Calculated properties

We ran r2SCAN meta-GGA on the 193Ir Mössbauer parameters of BiMnIrO6 (P42nm) and found that its Ir Mössbauer isomer shift with respect to iridium metal is -0.42 mm/s.
When ordered Hf3Te0.75S0.25 (P1) is calculated with SevenNet-l3i5 (machine-learned potential), the enthalpy of formation is -0.5 eV/atom.
We ran r2SCAN+rVV10 on Rb7Mn12Sb12 (C2/m) and found that its Mn-3d N(EF) per eV per Mn atom is 0.054, its Sb-5s N(EF) per eV per Sb atom is 0.001 and its Sb-5p N(EF) per eV per Sb atom is 0.086.
We ran r2SCAN+rVV10 with HSE06 band edges on substitutional Br on the Se site in cristobalite-like GeSe2 (I-42d) (remark: further charges may be stable) and found that its trap level Et − Ev (−1/+1) is 1.33 eV and its trap depth Ec − Et (−1/+1) is 1.04 eV.
We ran r2SCAN meta-GGA on Mg3Pt5B (Pmc21) and found that its modulus of rigidity is 57 GPa and its modulus of elasticity in tension is 154 GPa.
We ran r2SCAN meta-GGA on YSc2MgPt4 (R-3m) and found that its imaginary part of the interband dielectric function at 3 eV is 6.7 and its imaginary part of the interband dielectric function at 5 eV is 11.
We ran AM05 on a neutral Sc interstitial in Y5Sc3 (P4mm) (32-atom supercell) and found that its DOS within ~0.4 eV of EF is 1.708 states/eV per atom.
We ran r2SCAN+SOC on Zr2Mo3Co (R-3m) and found that its magnetocrystalline anisotropy constant is 0.21 MJ/m³ and its magneto-crystalline anisotropy energy E_MCA is 0.13 meV per magnetic atom.